compound & symmetry & functional & result \\
\hline
Ge2Al2Se5 & P-3m1 & rVV10 & cell volume V (9 atoms) 206.0 Å³ \\
Al$_{4}$Sb$_{3}$Bi & P$\bar{4}$m2, No. 115 & PET-OMAD-S (machine-learned potential) & unit cell volume (Z = 1) 238.5 Å³ \\
CaVB$_{4}$ & P6/mmm, No. 191 & SevenNet-0 (machine-learned potential) & unit-cell volume (Z = 1) 58.66 Å³ \\
monoclinic Cu2GeS3 & Cc & HISS & volume of the conventional unit cell 442.1 Å³; number of formula units Z 4; volume per atom 18.42 Å³ \\
BaCa$_{3}$Zr$_{2}$Ti$_{2}$O$_{12}$ & R3m, No. 160 & rigid-ion Morse (force field) & unit cell volume (hexagonal axes) 779.4 Å³; number of atoms in the cell 60 \\
AgAuS & P2$_{1}$/m, No. 11 & PBEsol & unit cell volume 131.1 Å³; number of formula units Z 2 \\
La$_{2}$Pt$_{3}$AgAl$_{4}$ & P$\bar{4}$m2, No. 115 & r2SCAN & unit cell volume 199.0 Å³; number of formula units Z 1; volume per atom 19.90 Å³ \\
TiTa$_{3}$Si$_{2}$C$_{6}$ & P3m1, No. 156 & r2SCAN & unit cell volume 152.8 Å³; number of atoms in the cell 12 \\
Cd$_{5}$ZnS$_{6}$ & R3, No. 146 & PET-MAD-S 1.6+D3(BJ) (machine-learned potential) & cell volume V (hexagonal axes) 860.2 Å³; number of atoms in the cell 36 \\
W$_{3}$Te$_{4}$ & P6$_{3}$/m, No. 176 & r2SCAN+SOC & unit-cell volume (Z = 2) 343.5 Å³; volume per atom 24.54 Å³ \\
TaNb$_{3}$AsN$_{3}$ & Pmm2, No. 25 & PBEsol & volume of the conventional unit cell 98.24 Å³; number of atoms in the cell 8 \\
GeSb$_{2}$Se$_{2}$Te$_{2}$ & Imm2, No. 44 & LDA & unit cell volume 391.2 Å³; number of formula units Z 2 \\